First-principles data

Mn3RhP2 (Pmc21) was studied in r2SCAN, where its average volume per atom equals 13.4 Å³/atom.

Within r2SCAN, TiAl7 (Fm-3m) is found to have a G-modulus of 34.5 GPa, a modulus of elasticity in tension of 93.1 GPa, a Poisson's ratio of 0.35, a ρ of 3.10 g cm⁻³, a K of 102 GPa and an elastic anisotropy (universal index) of 0.07.

YO (yttrium monoxide) (P-3m1) was studied in r²SCAN+rVV10, where its strain ε of the layer when freed from the bulk equals 0.8 %, its center-to-center distance between adjacent layers in the bulk equals 6.25 Å and its nearest atom-pair distance across the interlayer gap equals 3.91 Å.

Within phonons alone in r²SCAN, at 300 K, Rh4ZnSi2 (I4/mmm) is found to have an electron MFP at 300 K from r²SCAN of 13.4 nm.